Simulation summary

At the PBE level, sodium bismuth sulfide (NaBiS2) (C2/c) shows a mass density of 5.00 g/cc, a decomposition energy ΔE_d (compound minus competing phases) of 23 meV/atom and an energy of cohesion of 3.17 eV per atom.